Calculations on Ba2ZnB6O12 (space group P-1) with r2SCAN with spin–orbit coupling yield a valence spin splitting of 0.00 meV, a valence spin splitting coefficient α of 0.00 eV Å, a conduction spin splitting of 0.00 meV and a conduction spin splitting coefficient α of 0.00 eV Å. With r2SCAN with spin–orbit coupling, we obtain for trigonal Ba6N3HBr2 (space group P-3m1) a valence spin splitting of 0.00 meV, a valence spin splitting coefficient α of 0.00 eV Å, a conduction spin splitting of 0.00 meV and a conduction spin splitting coefficient α of 0.00 eV Å. With r2SCAN with spin–orbit coupling, we obtain for orthorhombic GeSbTe (space group Pnna) a valence spin splitting of 0.00 meV, a valence spin splitting coefficient α of 0.00 eV Å, a conduction spin splitting of 0.00 meV and a conduction spin splitting coefficient α of 0.00 eV Å. Calculations on monoclinic barium molybdate(VI) (BaMoO4) (space group C2/m) with r2SCAN with spin–orbit coupling yield a valence spin splitting of 0.00 meV, a valence spin splitting coefficient α of 0.00 eV Å, a conduction spin splitting of 0.00 meV and a conduction spin splitting coefficient α of 0.00 eV Å. With r2SCAN with spin–orbit coupling, we obtain for triclinic GaIBr (space group P1) a valence spin splitting of 41 meV, a valence spin splitting coefficient α of 0.22 eV Å and a conduction spin splitting of 45 meV. Calculations on hexagonal NaNbSeS (space group P63mc) with r2SCAN with spin–orbit coupling yield a valence spin splitting of 0.00 meV and a conduction spin splitting of 13 meV. With r2SCAN with spin–orbit coupling, we obtain for Li2HfTiRh2Sn2 (space group P-4m2) a valence spin splitting of 38 meV and a conduction spin splitting of 0.00 meV. Calculations on IrSe2F (space group R3m) with r2SCAN with spin–orbit coupling yield a valence spin splitting of 110 meV and a conduction spin splitting of 290 meV. Calculations on trigonal NaTlThCl6 (space group P-31c) with r2SCAN with spin–orbit coupling yield a valence spin splitting of 0.00 meV, a valence spin splitting coefficient α of 0.00 eV Å, a conduction spin splitting of 0.00 meV and a conduction spin splitting coefficient α of 0.00 eV Å. With r2SCAN with spin–orbit coupling, we obtain for monoclinic Ca2MgMoO6 (space group C2/m) a valence spin splitting of 0.00 meV, a valence spin splitting coefficient α of 0.00 eV Å, a conduction spin splitting of 0.00 meV and a conduction spin splitting coefficient α of 0.00 eV Å. Calculations on TlMgPS4 (space group P21/m) with r2SCAN with spin–orbit coupling yield a valence spin splitting of 0.00 meV, a valence spin splitting coefficient α of 0.00 eV Å, a conduction spin splitting of 0.00 meV and a conduction spin splitting coefficient α of 0.00 eV Å. With r2SCAN with spin–orbit coupling, we obtain for HgZnS2 (space group P3m1) a valence spin splitting of 0.00 meV, a conduction spin splitting of 0.00 meV and a conduction spin splitting coefficient α of 0.12 eV Å.